Simulation summary

CaO8Ru2Sr (P-3m1, no. 164) / r2SCAN / mean combined spin moment of each Ru atom and the polarization it induces 2 μ_B
Br2FInV (P4/mmm, no. 123) / r2SCAN+U / mean combined spin moment of each V atom and the polarization it induces 3 μ_B
As3GdMn3Na3O15 (P63/m, no. 176) / r2SCAN+U / mean combined spin moment of each Gd atom and the polarization it induces 7 μ_B / mean combined spin moment of each Mn atom and the polarization it induces 4 μ_B
F8Na2NiPb (Cmmm, no. 65) / r2SCAN+U / mean combined spin moment of each Ni atom and the polarization it induces 2 μ_B
K2NaMnCl6 (I4/m) / r2SCAN+U+rVV10 / mean combined spin moment of each Mn atom and the polarization it induces 4 μ_B
CaIrO8Ti2 (Cmmm, no. 65) / r2SCAN / mean combined spin moment of each Ir atom and the polarization it induces 2.31 μ_B
F5K2Mn (C2/c, no. 15) / r2SCAN+U / mean combined spin moment of each Mn atom and the polarization it induces 4 μ_B
AcMnO2S (Cmcm) / r2SCAN / mean combined spin moment of each Mn atom and the polarization it induces 4 μ_B
NiPtRh2 (P4mm, no. 99) / r2SCAN / mean combined spin moment of each Ni atom and the polarization it induces 0.81 μ_B / mean combined spin moment of each Pt atom and the polarization it induces 0.22 μ_B
AgGa2Ir2MnTi2 (P-4m2, no. 115) / r2SCAN / mean combined spin moment of each Mn atom and the polarization it induces 3.11 μ_B
GdO12P4Rb (P21/c, no. 14) / r2SCAN / mean combined spin moment of each Gd atom and the polarization it induces 7 μ_B
MoO6PaZr (P-31c, no. 163) / r2SCAN+U / mean combined spin moment of each Mo atom and the polarization it induces 3 μ_B
AuEuP (P63/mmc, no. 194) / r2SCAN+U / mean combined spin moment of each Eu atom and the polarization it induces 7.01 μ_B
CrMoS2Se2 (P-6m2, no. 187) / r2SCAN / mean combined spin moment of each Cr atom and the polarization it induces 1.56 μ_B
Eu2Nb2O7 (C2/m) / r2SCAN+U / mean combined spin moment of each Eu atom and the polarization it induces 6.99 μ_B
C4MoSc3 (Immm, no. 71) / r2SCAN / mean combined spin moment of each Mo atom and the polarization it induces 0.69 μ_B